Computed values

| compound | space group | method | calculated bandgap [eV] |
|---|---|---|---|
| BaAg2TiS4 | I222, no. 23 | DFT-HSE06 | 1.26 |
| Zn4TeSe3 | I-42m, no. 121 | DFT-HSE06 | 2.17 |